Compound; Symmetry; Case; Functional; Remark; Result
KAgRuF6; P312; -; PBEsol+DMFT; -; "largest screened d-shell local moment in the paramagnetic phase 1.872 Bohr magnetons; largest unscreened (instantaneous) d-shell local moment 2.082 Bohr magnetons"
Ta5Cr; P4/mmm; -; PBEsol+DMFT; -; "largest screened d-shell local moment in the paramagnetic phase 0.486 Bohr magnetons; largest unscreened (instantaneous) d-shell local moment 1.967 Bohr magnetons; quasiparticle mass enhancement factor m*/m_b 1.132"
Z-phase TaCrN; P4/nmm; +1% biaxial strain in the (100) plane; PBEsol+DMFT; -; "largest screened d-shell local moment in the paramagnetic phase 0.109 Bohr magnetons; largest unscreened (instantaneous) d-shell local moment 1.880 Bohr magnetons; quasiparticle mass enhancement factor m*/m_b 1.202"
AlB2-type MnB2; P6/mmm; -0.75% uniaxial strain along [1-100]; PBEsol+DMFT; -; "largest screened d-shell local moment in the paramagnetic phase 1.787 Bohr magnetons; largest unscreened (instantaneous) d-shell local moment 2.480 Bohr magnetons"
SrRhGa; P4/nmm; -; PBEsol+DMFT; -; "largest screened d-shell local moment in the paramagnetic phase 0.000 Bohr magnetons; largest unscreened (instantaneous) d-shell local moment 1.114 Bohr magnetons; quasiparticle mass enhancement factor m*/m_b 1.029"
NiO; R-3m; +1.5% uniaxial strain along [1-100]; PBEsol+DMFT; -; "largest screened d-shell local moment in the paramagnetic phase 1.879 Bohr magnetons; largest unscreened (instantaneous) d-shell local moment 1.909 Bohr magnetons"
NbVS4; C2/m; -; PBEsol+DMFT; -; "largest screened d-shell local moment in the paramagnetic phase 0.782 Bohr magnetons; largest unscreened (instantaneous) d-shell local moment 1.906 Bohr magnetons; quasiparticle mass enhancement factor m*/m_b 1.590"
Pd9Ni2Au; P4/mmm; at 12 GPa; PBEsol+DMFT; -; "largest screened d-shell local moment in the paramagnetic phase 0.784 Bohr magnetons; largest unscreened (instantaneous) d-shell local moment 1.051 Bohr magnetons"
D019 Mn3Ge; -; -; PBEsol+DMFT; -; "largest screened d-shell local moment in the paramagnetic phase 3.067 Bohr magnetons; largest unscreened (instantaneous) d-shell local moment 3.357 Bohr magnetons"
HfVO4; I41md; -; PBEsol+DMFT; -; "largest screened d-shell local moment in the paramagnetic phase 0.915 Bohr magnetons; largest unscreened (instantaneous) d-shell local moment 1.547 Bohr magnetons; quasiparticle mass enhancement factor m*/m_b 3.241"
Cu2CrO2; P-3m1; -; PBEsol+DMFT; not the ground state; "largest screened d-shell local moment in the paramagnetic phase 2.864 Bohr magnetons; largest unscreened (instantaneous) d-shell local moment 3.027 Bohr magnetons"
La2MnRu3As4; P-4m2; -; PBEsol+DMFT; -; "largest screened d-shell local moment in the paramagnetic phase 3.423 Bohr magnetons; largest unscreened (instantaneous) d-shell local moment 3.613 Bohr magnetons"